Calculated properties

## Ag₂Al₅ (R3̄m, no. 166)
r2SCAN results
shear modulus: 34.0 GPa
Young's modulus: 91.4 GPa
Poisson ratio: 0.34
density: 5.10 g/cm³
hydrostatic bulk modulus: 97.2 GPa
universal anisotropy index: 0.86

## KZn₄P₃ (R3̄m, no. 166), P vacancy (V_P), 6c position, (x, y, z) = (0, 0, 0.27), growth chemical potentials minimizing the defect's E_form
r²SCAN with HSE06 band edges results
remark: further charges may be stable
formation energy with Fermi level in mid gap: 1.25 eV

## dicesium disulfide (Cs₂S₂) (Immm, no. 71), conduction-band electrons
HSE06+SOC results
Seebeck coefficient at 900 K (doping 1e+18 per cm³): -642 μV/K
Seebeck coefficient at 900 K (doping 1e+19 per cm³): -444 μV/K
Seebeck coefficient at 900 K (doping 1e+20 per cm³): -251 μV/K
Seebeck coefficient at 900 K (doping 1e+21 per cm³): -92 μV/K

## LaNdWO₆(116) (I4₁cd, no. 110)
r2SCAN results
surface energy: 0.7 J/m2

## Ba₄O₃F (Pm3̄m, no. 221)
r2SCAN results
colour CIELAB (L*): 19
colour CIELAB (a*): 47
colour CIELAB (b*): -6
colour CIELAB (C*): 48

## Mg3GaSn2 (C2/c)
r2SCAN results
states at the Fermi level: 0.37 per eV per atom

## Nb₄AlC₃ (P6₃/mmc, no. 194)
vdW-DF3-opt2 results
lattice constant a: 3.136 Å
lattice constant c: 24.211 Å
observed: a = 3.13, c = 24.12 Å

## SrGaGe (P6₃/mmc, no. 194)
r2SCAN results
plasma energy (a): 2.4 eV
plasma energy (c): 3.6 eV

## half-Heusler HoPdBi
HSE06 results
undoped Seebeck coefficient (300 K): -26 μV/K
undoped Seebeck coefficient (600 K): 52 μV/K
undoped Seebeck coefficient (900 K): 34 μV/K

## Ti₅Mo₄Pd (P4/mmm, no. 123)
r2SCAN results
mean Bader basin volume (Ti): 10.4 Å³
mean Bader basin volume (Mo): 20.8 Å³
mean Bader basin volume (Pd): 21.2 Å³

## InGaTe₃(001) (P2₁/c, no. 14), 5.5-Å-thick slab
HSE06 results
surface energy: 0.1 J/m2

## SrMgAsF (P4/nmm)
r2SCAN results
electronic permittivity: 5.51
ionic permittivity: 8.58
refractive index: 2.35
birefringence: 0.370
reflectance below the gap: 0.162
electronic polarisability: 11.9 Å³ per formula unit

## copper aluminum diselenide (CuAlSe₂) (P4₂/m, no. 84)
rVV10 results
lowest optical phonon at the zone centre (negative if imaginary): 49.41 cm⁻¹
mean lattice thermal conductivity at 300 K: 1.882 W/(m K)
lattice thermal conductivity across the c axis at 300 K: 1.195 W/(m K)
lattice thermal conductivity along the c axis at 300 K: 3.257 W/(m K)
mean lattice thermal conductivity at 300 K with a single isotope of each element: 1.900 W/(m K)

## PdSiTe₄ (Cmc2₁, no. 36)
r²SCAN+rVV10 results
mean Bader charge (Pd): -0.34 e
mean Bader charge (Si): 0.72 e
mean Bader charge (Te): -0.10 e

## LaMnS₃ (Pnma, no. 62)
HSE06 results
calculated band gap: 0.3 eV

## Ba3Sr4O7 (Immm)
derived from diffusion Monte Carlo on cohesion (with LDA's fixed nodes) and from the RPA on formation and cohesion (on r²SCAN's orbitals) results
shortfall of the RPA's cohesive energy: 0.22 eV per atom